First-principles data

calcium-ferrite-type Cr$_2$CaO$_4$ | r2SCAN+U | mean phonon frequency (Ca) 251 cm-1 | mean phonon frequency (Cr) 316 cm-1 | mean phonon frequency (O) 469 cm-1
C$_{15}$H$_{11}$FN$_2$O$_3$S (P-1, No. 2) | r2SCAN+SOC | valence spin splitting 0.00 meV | valence spin splitting coefficient α 0.00 eV Å | conduction spin splitting 0.00 meV | conduction spin splitting coefficient α 0.00 eV Å
FeLaSi$_2$ (R-3m, No. 166) | DFT (r2SCAN) | net magnetic moment 0.00 μB/atom
Fe$_5$W$_2$SiB$_2$ (P4/mbm, No. 127) | DFT (r2SCAN) | largest spin moment within a sphere 0.95 μB | best other order less best altermagnet -4.4 meV per magnetic atom
C$_9$H$_{18}$S$_2$Te (P2$_1$, No. 4) | r2SCAN+rVV10 | volume 9.5 Å³/atom
VCu$_2$KS$_4$ (Ama2, No. 40) | DFT (r2SCAN) | electronic permittivity 5.59 | ionic permittivity 4.90 | refractive index 2.36 | birefringence 0.294 | reflectance below the gap 0.164 | electronic polarisability 25.6 Å³ per formula unit
Sn$_2$BeN$_2$ (P1, No. 1) | r2SCAN+rVV10 | net magnetic moment 0.00 μB/atom
ZnPd$_{12}$Fe$_3$ (P4/mmm, No. 123) | DFT (r2SCAN) | nearest neighbours (Fe–Pd) 2.68 Å | nearest neighbours (Pd–Pd) 2.72 Å | nearest neighbours (Pd–Zn) 2.73 Å